First-principles data

We ran PBEsol+DMFT on chromium ditelluride (CrTe2) (C2/m, monoclinic) (constrained to the VTe2 lattice) and found that its largest lasting moment of a d shell in the paramagnet is 2.912 μB and its largest instantaneous moment of a d shell is 3.225 μB. We ran PBEsol+DMFT on IrCuO3 (C2/m) and found that its largest lasting moment of a d shell in the paramagnet is 0.900 μB and its largest instantaneous moment of a d shell is 0.985 μB. We ran PBEsol+DMFT on RhPt4Al5 (P4/mmm, tetragonal) and found that its largest lasting moment of a d shell in the paramagnet is 0.096 μB, its largest instantaneous moment of a d shell is 1.101 μB and its mass enhancement of the quasiparticles is 1.035. We ran PBEsol+DMFT on V5Pt (Cmmm, orthorhombic) and found that its largest lasting moment of a d shell in the paramagnet is 0.222 μB, its largest instantaneous moment of a d shell is 1.931 μB and its mass enhancement of the quasiparticles is 1.277. When MoCo (Pmma, orthorhombic) is calculated with PBEsol+DMFT, the largest lasting moment of a d shell in the paramagnet is 0.177 μB, the largest instantaneous moment of a d shell is 1.764 μB and the mass enhancement of the quasiparticles is 1.323. When the (10-10) surface of ZrNbMn4 (P-3m1) (4.2 Å film) is calculated with PBEsol+DMFT, the largest lasting moment of a d shell in the paramagnet is 3.737 μB and the largest instantaneous moment of a d shell is 3.844 μB. When Sr2CaCoS6 (P2_1/c, monoclinic) is calculated with PBEsol+DMFT, the largest lasting moment of a d shell in the paramagnet is 0.857 μB, the largest instantaneous moment of a d shell is 1.523 μB and the mass enhancement of the quasiparticles is 2.141. We ran PBEsol+DMFT on YIrFeB2 (I-4m2, tetragonal) and found that its largest lasting moment of a d shell in the paramagnet is 0.226 μB, its largest instantaneous moment of a d shell is 1.710 μB and its mass enhancement of the quasiparticles is 1.248. When iron thiochromite (FeCr2S4) (C2/m, monoclinic) (-2.4% biaxial strain in (001), no Poisson relaxation) is calculated with PBEsol+DMFT, the largest lasting moment of a d shell in the paramagnet is 0.497 μB, the largest instantaneous moment of a d shell is 2.004 μB and the mass enhancement of the quasiparticles is 1.529. When CrP2Se6 (R3, rhombohedral) (-1.5% biaxial strain parallel to (0001)) is calculated with PBEsol+DMFT, the largest lasting moment of a d shell in the paramagnet is 3.005 μB and the largest instantaneous moment of a d shell is 3.288 μB. When ScCr2Ge2 (I4/mmm) is calculated with PBEsol+DMFT, the largest lasting moment of a d shell in the paramagnet is 1.387 μB, the largest instantaneous moment of a d shell is 2.417 μB and the mass enhancement of the quasiparticles is 2.553. When TiTaSe4 (C2/m) is calculated with PBEsol+DMFT, the largest lasting moment of a d shell in the paramagnet is 0.157 μB, the largest instantaneous moment of a d shell is 1.512 μB and the mass enhancement of the quasiparticles is 1.091.